DFT results

r2SCAN meta-GGA gives the rubidium titanium oxide Rb2Ti4O9 (space group C2/m) a self-trapped electron level depth of 1.25 eV and an E_ST (electron) of 0.45 eV.